{"compound": "trigonal ordered CdSe0.5Te0.5", "space_group": "P3m1, no. 156", "method": "PET-OMAD-S (machine-learned potential)", "volume of the conventional unit cell (4 atoms) [Å³]": 124.6, "volume per atom [Å³]": 31.14}